Simulation summary

r2SCAN meta-GGA run on Y2NiTe [#63] finished: bare plasma frequency ωpl = 2.34 eV, square root of the mean-square Fermi velocity = 3.02 ×10⁵ m/s, ρλ = 28.6 ×10⁻¹⁶ Ω m², smallest principal plasma frequency = 1.03 eV, Drude plasma energy (maximum over directions) = 2.93 eV, ρλ along the most favorable axis = 18.2 ×10⁻¹⁶ Ω m²
r2SCAN meta-GGA run on LaPdIn5 [#123] finished: E_form = -0.56 eV per atom
r²SCAN+rVV10 run on Rb2AsCl5 [I4mm] finished: average QTAIM charge of Rb = 0.87 e, average QTAIM charge of As = 1.33 e, average QTAIM charge of Cl = -0.62 e
r²SCAN+U run on Cu2MnCl6 [#14] finished: Vzz(Cu) = -15.5 ×10²¹ V/m², asymmetry parameter of the electric field gradient at Cu = 0.03, Cu NQCC (absolute value) = 82.6 MHz, highest ν_NQR(Cu) = 41.3 MHz, Vzz(Mn) = 6.67 ×10²¹ V/m², asymmetry parameter of the electric field gradient at Mn = 0.30
r²SCAN+rVV10 run on Rb3Ce2CrS6 [C2/m] finished: effective density of states in the valence band at 300 K = 1.2e+21 cm^-3, energy separation to the next valence band of the same spin = 0.00 eV, absolute VBM↑–VBM↓ separation = 2.02 eV
r2SCAN meta-GGA run on SrFeSbO5 [#15] finished: ρ = 5.23 g/cm^3, E_compound − E_competing phases = 16 meV per atom, atomisation energy per atom = 5.02 eV per atom
MACE-MPA-0 (machine-learned potential) run on RuPtAl2 [#47] finished: B0 = 219 GPa
r²SCAN + SOC run on Rb2PtI6 [Fm-3m] (remark: The undoped crystal's own electrons and holes change the coefficient by 10 μV/K or more up to 10¹⁹ per cm³ at 600 K and up to 10²⁰ at 900 K, and the second set's often at heavier doping and lower temperature too. Those values, of which some even have their sign reversed, hang on the gap, and on giving electrons and holes the same relaxation time. r2SCAN usually makes a gap too narrow. HSE06 gives these bands a gap of 0.91 eV) finished: Seebeck coefficient S of the undoped material at 300 K = -359 uV/K, Seebeck coefficient S of the undoped material at 600 K = -214 uV/K, Seebeck coefficient S of the undoped material at 900 K = -166 uV/K